{"formula": "NaV2O4", "sg": "C2/c", "xc": "PBE", "remark": "in its own antiferromagnetic order", "net magnetic moment [μB per formula unit]": 0.00}
{"formula": "rhombohedral BiPt2Mg2Sb", "sg": "R3m, #160", "xc": "r²SCAN", "magnetic moment [μB/formula unit]": 0.00}
{"formula": "tetragonal Ag2CaGeTe4", "sg": "I-42m, #121", "xc": "HSE06", "net magnetic moment per formula unit [μB]": 0.00}
{"formula": "tetragonal RuLaGe3", "sg": "I4mm, #107", "xc": "r²SCAN", "magnetic moment per formula unit [μB]": 0.00}